Calculations on BaLaBiO4 (Imma) with DFT-r2SCAN yield an electron effective mass along the a axis of 0.37 m0, an effective electron mass in the b direction of 1.1 m0 and a c-axis electron effective mass of 4.2 m0.
Calculations on double perovskite ZrMgLa₂O₆ with r²SCAN shifted to the HSE06 gap yield a refractive index at 589 nm at 23° to the c axis of 2.04, a refractive index n_b at 589 nm of 2.06 and a principal refractive index at 589 nm (11° from a) of 2.08.
With DFT-r2SCAN, we obtain for orthorhombic GaAu₆Mg₅ (#71) an unscreened intraband plasma energy of 7.26 eV, a lowest of the three principal unscreened plasma energies of 6.95 eV, a lowest plasmon frequency of 14.17 eV, a Q_LSP (−ε′/ε″) at 633 nm of 1.8, a solar energy absorption of an opaque layer of 16 % and a daylight transmittance of a 10 nm film of 20 %.
Calculations on tetragonal Pt₅NbTi₄ (#123) with DFT-r2SCAN yield a modulus of rigidity of 102 GPa, a Young modulus of 265 GPa, a Poisson's coefficient ν of 0.30, a density of 13.5 g/cm3, a bulk modulus of 218 GPa and a universal anisotropy index A^U of 0.86.
Calculations on CuC5NH5Cl3 (P-1) with r²SCAN+rVV10 yield a 11 component of the elastic stiffness tensor in Voigt notation of 25.4 GPa, a 12 component of the elastic stiffness tensor in Voigt notation of 19.5 GPa, a 13 component of the elastic stiffness tensor in Voigt notation of 16.9 GPa, a 22 component of the elastic stiffness tensor in Voigt notation of 52.4 GPa, a 23 component of the elastic stiffness tensor in Voigt notation of 32.2 GPa and a 33 component of the elastic stiffness tensor in Voigt notation of 48.7 GPa.
Calculations on amorphous Ta₀.₇La₀.₃O₁.₃₄N₀.₅₇/4H-SiC with r²SCAN with hybrid band edges (remark: a learned potential made the glass) yield a hole tunneling barrier of 1.18 eV.
With DFT-r2SCAN, we obtain for Sr2Pt5Si4 (Fmmm) a density of states at the Fermi level of 0.44 per eV per atom.
Calculations on CaHI (P4/nmm) with DFT-HSE06 yield a calculated minimum direct band gap of 4.50 eV, a calculated E_g (with SOC) of 3.90 eV and a calculated lowest direct energy gap with spin–orbit effects of 4.28 eV.
Calculations on orthorhombic IrCa₃N₃ (#63) (at 300 K) with DFT-r2SCAN yield a lattice contribution to the thermal conductivity parallel to a of 5.1 W/m·K, a LTC along the b-axis of 5.2 W/m·K and a lattice thermal conductivity along [001] of 7.3 W/m·K.
Calculations on trigonal Al₄Cu₅Pt (#156) (-3.6% biaxial strain in the (0001) plane, other dimensions held) with DFT-r2SCAN yield an electronic density of states near the Fermi level (within about 0.2 eV) of 0.280 states/eV per atom, a strain energy of 41.21 meV/atom and an average in-plane stress (tensile positive) of -14.94 GPa.
With DFT-r2SCAN, we obtain for trigonal RhMnSbO₆ (#163) a Curie temperature of 366 K, a magnetic transition temperature (MFA) of 424 K, a paramagnetic Curie–Weiss temperature of 424 K and a bandwidth of spin-wave excitations of 106 meV.
With DFT-r2SCAN, we obtain for orthorhombic NiSr₂H₄ (#59) an E_f of -0.53 eV/atom.
Calculations on tetragonal Ca₅Sb₃O (#140) with r²SCAN+rVV10 yield a Ca–O nearest-neighbor distance of 2.20 Å and a Ca–Sb nearest-neighbor distance of 3.13 Å.
With DFT-r2SCAN, we obtain for orthorhombic Al₂Zn₄Ba₂SiGe (#38) a lowest zone-centre optic mode frequency (negative when imaginary) of 56.16 cm^-1.
Calculations on monoclinic Ag₂CuSe₂O₆ (#12) with r²SCAN+rVV10 yield an energy above the hull (EAH) of 59 meV/atom, an atomisation energy per atom of 3.64 eV/atom and a density of 5.47 g/cm3.
With DFT-r2SCAN, we obtain for tetragonal TiCu₄Te₄ (#121) (at 600 K) a κ_lat of 1.8 W/m·K, a κ_L (isotopically pure) of 1.8 W/m·K, a polycrystalline lattice thermal conductivity (100 nm grain size) of 1.2 W/m·K, a lattice heat diffusivity of 1.0 mm²/s, an isochoric heat capacity Cv of 1.72 MJ/(m³ K) and an anharmonic phonon line width in % of frequency (heat-capacity-weighted average) of 5.8.
With r²SCAN with HSE06 band edges, we obtain for magnesium-site lithium (Li_Mg) in orthorhombic Mg₃Cs₄H₁₀ (#64) (site 4a at 0 0 0, in equilibrium with the phases into which the crystal would decompose) a defect formation energy at mid-gap of 1.34 eV.
Calculations on electrons in hexagonal TiBaSi₃O₉ (#188) with HSE06 + spin-orbit coupling (remark: The electrons are so heavy that they may hop rather than move in bands, which the calculation assumes) yield a S (600 K, doping 1e+18 cm⁻³) of -858 μV/K, a S (600 K, doping 1e+19 cm⁻³) of -660 μV/K, a S (600 K, doping 1e+20 cm⁻³) of -461 μV/K and a S (600 K, doping 1e+21 cm⁻³) of -261 μV/K.
Calculations on tetragonal Pt₂FeSb (#139) (on the lattice of FeRh2Sb) with DFT-PBEsol yield an electronic density of states near the Fermi level (within about 0.2 eV) of 1.128 states/eV per atom, a Fermi-surface average of v_F of 2.718 10⁵ m/s, a spin polarization near E_F of -34.14 % and a highest spin moment of any atom of 2.617 Bohr magnetons.
Calculations on 1L-YOI/1L-HfSSe with r²SCAN+rVV10 with HSE06 band edges (remark: this method failed a lab check: barrier for holes) yield a valence-band edge of HfSSe above that of YOI of 0.658 eV.
Calculations on tetragonal In₃Zn₄MgLa₂ (#115) with DFT-r2SCAN yield an absolute value of eQV_zz/h at the magnesium nucleus of 4.50 MHz and a highest ν_NQR(Mg) of 1.35 MHz.
Calculations on monoclinic UMg₂Na₃Te₆ (#12) with r²SCAN+rVV10 yield an energy above the hull (EAH) of 11 meV/atom, an atomisation energy per atom of 3.38 eV/atom, a density of 5.27 g/cm3 and a ΔH_f (incl. SOC) of -1.048 eV/atom.
Calculations on titanium-site antimony (Sb_Ti) in monoclinic AlTi₃C (#12) (1 in 21) with DFT-HSE06 yield an electronic density of states near the Fermi level (within about 0.4 eV) of 0.469 states/eV per atom.
With DFT-r2SCAN, we obtain for hexagonal Au₂Ag₃Rb (#191) an E_f of -0.12 eV/atom.